Calculated properties

crystal & symmetry & method & result \\
\hline
triclinic Pd$_{2}$F$_{5}$ & P$\bar{1}$ & r²SCAN & elongation of the Wulff shape 1.319; ECS flatness 1.02; fractional area of the dominant set of symmetry-equivalent faces on the Wulff polyhedron 24 %; mean specific surface energy of the Wulff polyhedron 0.39 J/m2; energy of formation for a particle 5 nanometres in size -1.368 eV atom⁻¹ \\
monoclinic FeS$_{2}$C$_{2}$N$_{2}$ & C2/m & r²SCAN+rVV10 & elongation of the Wulff shape 2.71; ECS flatness 1.61; fractional area of the dominant set of symmetry-equivalent faces on the Wulff polyhedron 40 %; mean specific surface energy of the Wulff polyhedron 0.20 J/m2; energy of formation for a particle 5 nanometres in size 0.142 eV atom⁻¹; particle sphericity from the Wulff construction 0.73 \\